DFT-r2SCAN gives Mg4Ir2InSi in P-6m2 a bare conduction-electron plasma energy Ep of 4.86 eV, a minimum principal-axis bare plasma energy ħω_p,min of 2.85 eV, an energy of the lowest plasmon mode of 14.49 eV, a Q_LSP (−ε′/ε″) at 633 nm of 0.15, a solar energy absorption of an opaque layer of 46 % and a VLT (10 nm film) of 37 %.